DFT results

HSE gives fluorine substituting for selenium in ordered Cd0.5Zn0.5Se [I-42d] (remark: further charges may be stable) a transition level ε(+/-) measured from the VBM of 1.78 eV and a transition level ε(+/-) measured down from the CBM of 0.12 eV.
r²SCAN gives AlZnON [Pca21] (for T = 600 K) a κ-weighted median phonon group velocity for transport along the least conductive direction of 2.6 km/s and a median relaxation time τ of the heat carriers in the most thermally resistive direction of 31 ps.
HSE gives LiHCO3 [P-1] a calculated band gap of 7.40 eV.
r²SCAN predicts that In2Mg [Cmcm] has a ΔE_f of -0.06 eV atom⁻¹.
HSE gives B on Si's site next to a vacancy of Ge in zinc-blende SiGe [F-43m] (an ordered alloy) (remark: B_Si–v_Ge(+1) can rearrange into a lower defect; B_Si–v_Ge(0) can rearrange into a lower defect; at or just beyond a band edge in HSE06) a transition level ε(+/0) measured from the VBM of 0.01 eV and a transition level ε(+/0) measured down from the CBM of 1.09 eV.
r²SCAN gives Au2Pt5Mn [I4/mmm] (remark: metallic, and in good metals electrons carry most of the heat) a K/μ of 3.53, a longitudinal wave speed c_L of 3.94 km/s, a transverse elastic wave velocity v_t of 1.78 km/s, an average speed of sound of 2.01 km/s, a θ_D of 239 K and a minimum phonon thermal conductivity of 0.67 W/(m K).
r²SCAN gives FeTiSi2 [Pbam] a Ti 3d projected DOS at the Fermi level (states/eV per Ti atom) of 0.72, a Fe 3d projected DOS at the Fermi level (states/eV per Fe atom) of 0.81 and a Si 3p projected DOS at the Fermi level (states/eV per Si atom) of 0.11.
vdW-DF-cx gives a neutral platinum vacancy (site 5 of 5) in Pt14FeTi [P4/mmm] (32-atom cell, chemical potentials of the pure elements) (remark: doubtful: it includes the strain energy of another functional's geometry) an E_f of 1.85 eV.
r2SCAN shifted to the HSE06 gap predicts that Ta2SrO6 [C2/m] has a long-wavelength index of refraction of 1.90, an electronic dielectric constant of 3.62, an optical constant n at 589 nm of 1.93, a zero-frequency electronic birefringence Δn(0) of 0.131, a birefringence Δn at 589 nm of 0.139 and an Abbe no. of 41.
HSEsol predicts that CsLu7S11 [Cmce] has a ΔE_f of -2.25 eV atom⁻¹.
r2SCAN+rVV10 predicts that NbAsF10 [P-1] has a mean Nb Bader volume of 9.0 Å3, a mean As Bader volume of 5.1 Å3 and a mean F Bader volume of 14.4 Å3.
r²SCAN gives CuPt2Ba (01-18) [R-3m] a vacuum work function of 2.44 eV.
r2SCAN+rVV10 gives Ca2SbBr [C2/c] an electron effective mass at 11° from c* of 0.39 m₀, an electron effective mass along the b axis of 0.44 m₀ and an effective electron mass at 11° to the a direction of 0.47 m₀.
r2SCAN+U+rVV10 and HSE06 gives CdI2-type MnI2 a wavenumber ν̃ of the most intense IR line of 120 1/cm, an IR intensity of the most intense mode of 316 km/mol, a total integrated IR intensity of 366 km/mol and a wavenumber of the highest-lying longitudinal polar phonon of 201 1/cm.
HSE predicts that Ni2Pd3 (001) [C2/c] (8.6 Å thick) has a vacuum work function of 4.65 eV.
r²SCAN predicts that Zn9Ni4Ti11 [Cmmm] has a Ni local moment of 0.06 μB.
HSE predicts that VUSrO6 [P312] has a maximum absolute local magnetic moment on V (atomic-sphere integration) of 0.79 μB.
r²SCAN predicts that Co4MgTb [F-43m] has a local magnetic moment on Tb excluding 4f moments of -0.26 μB, a local magnetic moment on Mg excluding 4f moments of -0.10 μB and a local magnetic moment on Co excluding 4f moments of 1.71 μB.
r2SCAN+U predicts that LiCuSO5H [P21/m] has a valence band edge splitting ΔE_v between spin channels of 0.04 eV and an energy of the other spin channel's band edge above the conduction band minimum of 3.03 eV.
r2SCANh predicts that Sc2MoO6 [P321] has a calculated direct gap E_g^dir of 3.65 eV, a crystallographic density D_x of 4.50 g cm⁻³ and a signed distance to the hull of all other phases (positive above) of 39 meV atom⁻¹.
r2SCAN+rVV10 gives ZnTl3Rb3Cl8 [R-3m] an E_hull of 88 meV atom⁻¹, a cohesion energy of 3.09 eV atom⁻¹, a crystallographic density D_x of 3.99 g cm⁻³ and a formation enthalpy with spin-orbit coupling of -1.601 eV atom⁻¹.
r²SCAN gives Sc4N2Se3 [C2/m] (for T = 300 K) a single-grain lattice thermal conductivity κ_l (a axis, 100 nm grain) of 3.0 W/(m K), an intragranular κ_lat along the b axis (grain size 100 nm) of 5.2 W/(m K) and a lattice thermal conductivity κ_L of an individual 100 nm crystallite along the c axis of 3.2 W/(m K).
r2SCAN+SOC predicts that the (10-10) surface of HfRh3Ge2 [P63/mmc] (3.7 Å film) has a N(E) within ~0.2 eV of E_F of 0.709 states/eV per atom.
r²SCAN predicts that AgRhTi4 [P4/mmm] has a bulk elastic modulus of 142 GPa.